Calculated properties

C2Hf4SbTe (P-6m2, #187), 121Sb Mössbauer spectrum; r2SCAN meta-GGA; Sb IS vs. InSb: 0.81 mm/s; Sb Mössbauer quadrupole coupling constant e²qQ: 5.70 mm/s; principal EFG component Vzz at the Sb site: -13.0 ×10²¹ V/m²; asymmetry parameter η of the Sb EFG tensor: 0.00
Ba2SmSbO6 (Fm-3m), 121Sb Mössbauer spectrum; r2SCAN meta-GGA; Sb IS vs. InSb: 8.35 mm/s; Sb Mössbauer quadrupole coupling constant e²qQ: 0.00 mm/s
Ir2Sb2Sr (C2/m, #12), 121Sb Mössbauer spectrum; r2SCAN meta-GGA; Sb IS vs. InSb: 1.27 mm/s; Sb Mössbauer quadrupole coupling constant e²qQ: -8.34 mm/s; principal EFG component Vzz at the Sb site: 19.0 ×10²¹ V/m²; asymmetry parameter η of the Sb EFG tensor: 0.04